crystal; symmetry; theory; result
NaDyO₂; I4₁/amd, tetragonal; DFT (r2SCAN); "volume of the conventional unit cell 215.8 Å³; number of formula units Z 4; volume per atom 13.49 Å³"
GeSnSSe; R-3m; DFT (r2SCAN); "unit-cell volume (hexagonal axes) 559.8 Å³; number of formula units Z 6"
Ge₂ReO₆; P3̄1m, trigonal; r2SCANh; "unit-cell volume 87.93 Å³; number of atoms in the cell 9"
TiCoCu; I4mm; DFT-PBEsol; volume of the unit cell (6 atoms) 73.79 Å³
PbSe; Pm3̄m, cubic; GFN1-xTB (tight binding); unit cell volume (2 atoms) 45.37 Å³
Hf₂CN₄; P3̄m1, trigonal; hybrid DFT (HSE06); "unit-cell volume 86.13 Å³; number of formula units Z 1"
Ta5V3N8; Fmm2; DFT-PBE; unit-cell volume (64 atoms) 650.5 Å³
Ga3AlN3Sb; Cm; DFT-PBEsol; "cell volume (16 atoms) 231.0 Å³; volume per atom 14.44 Å³"
B1 YSb; -; DFT (r2SCAN); cell volume (8 atoms) 239.4 Å³
ZrTiO₄; P2₁, monoclinic; DFT-PBE; "unit-cell volume 131.7 Å³; number of atoms in the cell 12; volume per atom 10.98 Å³"
Cu2CrSiSe4; Pmn21; MACE-MPA-0 (machine-learned potential); "unit-cell volume 355.4 Å³; number of formula units Z 2"
ZrCo5; F-43m; mBEEF; "unit-cell volume 302.5 Å³; number of atoms in the cell 24"
Cs₂N₃Br; P4/mbm, tetragonal; DFT-PBEsol; "volume of the unit cell 320.4 Å³; number of atoms in the cell 12"
Sn₂ZrTiO₆; Fm3̄m, cubic; DFT (r2SCAN); "volume of the conventional unit cell 523.9 Å³; number of formula units Z 4; volume per atom 13.10 Å³"
FeAl; Imma, orthorhombic; DFT-PBEsol; "volume of the unit cell 97.46 Å³; number of formula units Z 4"
tetragonal AgInS₂; -; DFT (r2SCAN); "conventional cell volume 393.9 Å³; number of formula units Z 4"